{"compound": "TiSi5C6", "space_group": "R3, no. 146", "method": "MS1", "formation energy [eV/atom]": -0.17}
{"compound": "SrBa2Ag3AsSb2", "space_group": "Amm2, no. 38", "method": "PET-OMat-S (machine-learned potential)", "formation energy [eV/atom]": -0.65}
{"compound": "C12H6N4O2Zn", "space_group": "Pc, no. 7", "method": "r2SCAN+rVV10", "formation energy [eV/atom]": -0.13}
{"compound": "Zr2Cs3Cl9", "space_group": "P63/mmc, no. 194", "method": "r2SCAN+rVV10", "formation energy [eV/atom]": -2.31}
{"compound": "AlBa3N3", "space_group": "P63/m, no. 176", "method": "HSE", "formation energy [eV/atom]": -0.69}
{"compound": "Zn4HgCdS6", "space_group": "P3m1, no. 156", "method": "PET-OMat-S (machine-learned potential)", "formation energy [eV/atom]": -0.64}
{"compound": "RhVTi2", "space_group": "P4/mmm, no. 123", "method": "RPA@r2SCAN", "formation energy [eV/atom]": -0.44}
{"compound": "Cd3SSeTe", "space_group": "P3m1", "method": "DFT-LDA", "remark": "doubtful: it includes the strain energy of another functional's geometry", "formation energy [eV/atom]": -0.41}